Calculations on GeSi3C4 (Cm, monoclinic) with GGA-PBE yield a cell volume V (16 atoms) of 181.8 Å³.
With MACE-MPA-0 (machine-learned potential), we obtain for Cu3Al4 (C2/m, monoclinic) a cell volume V of 196.0 Å³, a number of atoms in the cell of 14 and a volume per atom of 14.00 Å³.